Calculated properties

At the r2SCAN meta-GGA level, NiPt₉Ga₂ (P4/mmm) shows an electronic DOS at the Fermi energy of 0.86 per eV per atom.
At the r2SCAN+U level, vanadium oxydifluoride (VOF₂) (P3₁) shows a total magnetic moment per atom of 0.00 μ_B/atom.
At the HSE06 hybrid DFT level, the (010) surface of Pb3SnSe2Te2 (Cm) (8.8 Å film) shows a surface electron affinity of 3.53 eV.
At the r2SCAN meta-GGA level, CoV₃S₆ (P6₃22) shows a maximum local spin magnetic moment μ_spin within a sphere of 2.01 μ_B and an energy difference E_non-AM − EAM between the most stable non-altermagnetic and altermagnetic orders of -47 meV per magnetic atom.
According to HSE06 hybrid DFT, SrCdSnGeO₆ (R3) has a theoretical band gap Eg of 3.62 eV.
According to r2SCAN+rVV10, Co₃CuGa₄ (Im-3m) has a maximum magnetic moment on an individual atom of 0.85 μ_B, a spontaneous magnetization of 0.28 T, an absolute spin polarisation at the Fermi level of 8 % and a FM stabilisation energy against the most favourable competing order of 11 meV per magnetic atom.
At the r2SCAN meta-GGA level, BaMg₃ (Fm-3m) shows a barium 5d density of states at the Fermi energy per eV per barium atom of 1.32.
At the r2SCAN meta-GGA level, GdMoO₅ (P2₁/c) shows an energy above the ground-state hull of 53 meV per atom, a cohesive energy Ec of 6.01 eV/atom and a crystal density of 5.32 g/cm³.
At the HSE06 hybrid DFT level, an Y-on-Ba substitution in dibarium silicide (Ba₂Si) (Pnma) (4c site (0.15, 0.25, 0.58)) (remark: further charges may be stable) shows an E(+/0) - E_VBM of 0.30 eV and an E_CBM - E(+/0) of 0.00 eV.
According to r2SCAN meta-GGA, Sc4NbRh5 (P4/mmm) has a plasma frequency of 4.26 eV, a Fermi velocity vF (rms) of 4.45 ×10⁵ m/s, a λ × ρ0 of 13.1 ×10⁻¹⁶ Ω m², a minimum unscreened plasma frequency of 3.82 eV, a largest principal plasma frequency of 5.03 eV and a product of resistivity and electron mean free path along the most favourable axis of 10.3 ×10⁻¹⁶ Ω m².
At the r2SCAN meta-GGA level, the (111) facet of Co₂Rh₂Be₃Si (P-4m2) (non-spin-polarized) shows a specific surface energy of 2.80 J/m2.
According to r2SCAN meta-GGA, AgGa₃Al₁₂ (P4/mmm) has a ΔHf of 0.12 eV/atom.
At the DFT-LDA level, In₅P₃As₂ (R-3m) shows a density of states within about 0.2 eV of the Fermi energy of 0.493 states/eV per atom.
According to r2SCAN meta-GGA, ytterbium selenite fluoride (Yb(SeO₃)F) (P2₁/c) has a valence band effective density of states Nv at 300 K of 1.2e+20 cm^-3, an energy offset ΔE to the next same-spin valence band of 0.00 eV and an energy spacing ΔE between the α- and β-spin valence-band tops of 0.12 eV.
According to r2SCAN+rVV10, amorphous Hf47Zr31Ti22 oxide (remark: a learned potential made the glass) has a mass per unit volume of 7.112 g/cm³, an elastic modulus of 138.619 GPa, a mean coordination of the cations of 6.355, a mean bond distance of 2.086 Å and a ΔE_form of -3.618 eV/atom.
According to TPSS, Ag2SnSTeSe (Cc) (remark: doubtful: it includes the strain energy of another functional's geometry) has a ΔHf of -0.13 eV/atom.
At the r2SCAN meta-GGA level, TaRuRhIr (Pmmm) shows a 5d-projected electron count per Ta site in the occupied bands of 3.8, a barycentre of the filled part of the Ta 5d band referenced to the Fermi energy of -3.22 eV, a 4d-projected electron count per Ru site in the occupied bands of 7.2, a barycentre of the filled part of the Ru 4d band referenced to the Fermi energy of -2.63 eV, a 4d-projected electron count per Rh site in the occupied bands of 8.2 and a barycentre of the filled part of the Rh 4d band referenced to the Fermi energy of -3.08 eV.
According to r2SCAN and HSE06, Ca₂LaRuO₆ (Pc) (remark: signs depend on the cell's orientation) has a piezoelectric constant d31 of -1.7 pC/N, a piezoelectric constant d32 of 2.1 pC/N, a piezoelectric constant d33 of -0.3 pC/N and a piezoelectric constant d35 of -5.5 pC/N.
At the rVV10 level, C₂H₅Cl (P2₁/c) shows a minimum optical phonon frequency ω_min at the Γ point (imaginary modes negative) of 26.45 cm^-1.
According to r2SCAN meta-GGA, TmIrGe (Pnma) has a G-modulus of 74.8 GPa, a Young's modulus E of 193 GPa, a transverse contraction ratio of 0.29, a crystal density of 13.3 g/cm³, a bulk modulus −V(∂P/∂V) of 153 GPa and a universal anisotropic index of 0.29.
At the DFT (PBEsol) level, a neutral Fe-site vacancy in Nb₂Fe (I4/mmm) (cell size N_atoms = 27) shows an average outward movement of the atoms coordinating the defect site of -0.053 Å and a maximum change in position of a host atom of 0.074 Å.
According to r2SCAN meta-GGA, the (111) facet of LuCu₂O₄ (C2/c) (top layer O, then Cu, from the bulk band edges) has a surface electron affinity of 5.49 eV.
At the r2SCAN meta-GGA level, boron phosphide (BP) (R-3m) (temp. 300 K) shows a size of cubic forces relative to harmonic forces in per cent for classical thermal motion of 10, a four-phonon scattering as a percentage of all scattering of heat-carrying phonons of 2 and a coherence contribution to lattice thermal conductivity in percent of 0.00.
At the r2SCAN + SOC level, electrons as charge carriers in Sb₂OTe₂ (C2/m) (remark: The undoped crystal's own electrons and holes change the coefficient by 10 μV/K or more up to 10¹⁹ per cm³ at 300 K, up to 10²⁰ at 600 K and up to 10²⁰ at 900 K, and the second set's often at heavier doping and lower temperature too. Those values hang on the gap, and on giving electrons and holes the same relaxation time. r2SCAN usually makes a gap too narrow. HSE06 gives these bands a gap of 0.35 eV) shows a Seebeck coefficient α for a doping density of 1e+18/cm³ at 600 K of -105 μV/K, a Seebeck coefficient α for a doping density of 1e+19/cm³ at 600 K of -139 μV/K, a Seebeck coefficient α for a doping density of 1e+20/cm³ at 600 K of -172 μV/K and a Seebeck coefficient α for a doping density of 1e+21/cm³ at 600 K of -23 μV/K.